Calculated properties

compound, symmetry, method, formation energy [eV/atom]
Ruddlesden–Popper Fe₂Gd₂SrO₇, P4₂/mnm, r2SCAN+U, -2.88
orthorhombic VMoN₂ (vanadium molybdenum nitride), Imm2, DFT (PBEsol), -0.97